Simulation summary

Crystal  Symmetry  Case  Functional  Remark  Result
MoRuCoAl  Pmmm  -  PET-OMat-S (machine-learned potential)  -  shear modulus (Hill average) 80.73 GPa; Young's modulus (Hill average) 214.8 GPa; Poisson's ratio (Hill average) 0.330; longitudinal speed of sound in a polycrystal 6.084 km/s; transverse speed of sound in a polycrystal 3.062 km/s; elastic Debye temperature 427.8 K
cesium cerium iron oxide (Cs₂CeFe₂O₆)  R3̄m, #166  -  r2SCAN+U  -  field gradient Vzz (Cs) 5.38 ×10²¹ V/m²; field gradient's asymmetry (Cs) 0.00; quadrupole coupling size (Cs) 0.446 MHz; highest NQR line (Cs) 0.096 MHz; field gradient Vzz (Fe) 26.1 ×10²¹ V/m²; field gradient's asymmetry (Fe) 0.00
intermetallic PtCu₆Au  P4/mmm, #123  -  r²SCAN  -  electrons per atom (filled shells, Pt 5d) 9.3; band centre from the Fermi level (filled shells, Pt 5d) -3.27 eV; electrons per atom (filled shells, Cu 3d) 9.8; band centre from the Fermi level (filled shells, Cu 3d) -2.60 eV; electrons per atom (filled shells, Au 5d) 9.7; band centre from the Fermi level (filled shells, Au 5d) -5.17 eV
La3In5S12  Ia-3d  at 600 K  r2SCAN+rVV10  -  frequency below which heat is carried (50%) 28 cm-1; frequency below which heat is carried (90%) 77 cm-1
YNiSiN  -  (100) film, about 7 Å thick (on the ordered crystal's own axes), with Cu for the outermost Ni  HSE  doubtful  magnetic moment 0.1 μB per atom
thorium technetium silicide (ThTc₂Si₂)  I4/mmm, #139  -  r²SCAN  metallic, and in good metals electrons carry most of the heat  bulk over shear modulus 5.06; longitudinal sound speed 4.69 km/s; transverse sound speed 1.86 km/s; mean sound speed 2.10 km/s; Debye temperature 240 K; minimum lattice thermal conductivity 0.69 W/(m K)
strontium zinc phosphide (Sr₂ZnP₂)  Cmc2₁, #36  -  r2SCAN and r2SCAN+rVV10  -  refractive indices for light polarised (along a) 2.900; refractive indices for light polarised (along b) 2.823; refractive indices for light polarised (along c) 2.898
TaNbPd6  Pmm2  -  r²SCAN  -  permittivity at 633 nm (ε1) 9.9; permittivity at 633 nm (ε2) 31
Ti2WAl5  Pmm2  -  MACE-MPA-0 (machine-learned potential)  -  lowest optical phonon at the zone centre (negative if imaginary) 117.6 cm⁻¹
Ag₃Br₂F  Cmc2₁, #36  -  r²SCAN  -  electrons per atom (filled shells, Ag 4d) 9.9; band centre from the valence band top (filled shells, Ag 4d) -2.43 eV; electrons per atom (filled shells, Br 4p) 5.5; band centre from the valence band top (filled shells, Br 4p) -3.09 eV; electrons per atom (filled shells, F 2p) 5.7; band centre from the valence band top (filled shells, F 2p) -3.93 eV
MoMnIr2  P4/mmm  -  r²SCAN  -  states at Fermi level with spin-orbit coupling 0.63 per eV per atom
lithium cerium protactinium selenide (Li₄Ce₃PaSe₈)  R3̄m, #166  -  r²SCAN  -  calculated band gap 0.0 eV